Computed values

C7H6AgF3N4O3S [P21], (101) surface, ending in H over F (out of CNHF), CNH (out of CNHF) and 2 C by r2SCAN+rVV10 → computed gap at face 3.20 eV
Sb2S3(101) [P21/m], top layer S, then Sb by r2SCAN+rVV10 → computed gap at face 1.07 eV
C9H7AgBF4N7(001) [P21/m], top layer 2 F, then B by r2SCAN+rVV10 → computed gap at face 1.95 eV
WSe2(0001) [P-6m2], top layer Se, then W, Se, Se, W, Se and Se by r2SCAN+rVV10 → computed gap at face 1.20 eV
HgZnTe2 [P-4m2], (001) surface, ending in half a plane of Hg over Te by r2SCAN+rVV10 → computed gap at face 0.51 eV
orthorhombic GeS(100), top layer Ge, then S by r2SCAN+rVV10 → computed gap at face 1.29 eV
WSi2O6(11-1) [C2/c], top layer O, then Si by r2SCAN+U → computed gap at face 1.69 eV
Ag2RuO2F4(001) [C2/m], top layer O, then Ag by r2SCAN+rVV10 → computed gap at face 0.90 eV
C9H10AgNO3(001) [P21], top layer 2 H, then O by r2SCAN+rVV10 → computed gap at face 3.41 eV
Sr2P4O12·6H2O(001) [P-1], top layer H, then O, H, H and O by r2SCAN → computed gap at face 6.18 eV
NiCoCr4S8(310) [F-43m], top layer a half-occupied layer of Cr2S4, then 2 S by r2SCAN → computed gap at face 0.00 eV
Ba2InSbSe5(100) [Cmc21], top layer Ba2InSbSe5, then Ba2InSbSe5 by r2SCAN+rVV10 → computed gap at face 1.12 eV
apatite-type Ba5Mn3O12F(0001), top layer a half-occupied layer of Ba, then 3 O by r2SCAN+U → computed gap at face 2.22 eV
CsNaMoO4·2H2O(010) [P212121], top layer a half-occupied layer of O, then H, a half-occupied layer of O and MoOH by r2SCAN → computed gap at face 4.28 eV
KTlO2 [R-3m], (10-14) surface, ending in O over KTl by r2SCAN → computed gap at face 1.13 eV
MnTiS4(001) [P2/m], top layer 2 S, then MnTi by r2SCAN+rVV10 → computed gap at face 0.17 eV
CaSnF6 [Fm-3m], (100) surface, ending in F over CaSnF4 by r2SCAN → computed gap at face 5.88 eV
Ca2ScTaN4(31-1) [P2/m], top layer Ca2ScTaN4, then Ca2ScTaN4 by r2SCAN → computed gap at face 0.27 eV
ordered CaTe0.2Se0.8(310) [I4/m], top layer Ca, then Ca3TeSe4 by r2SCAN+rVV10 → computed gap at face 2.29 eV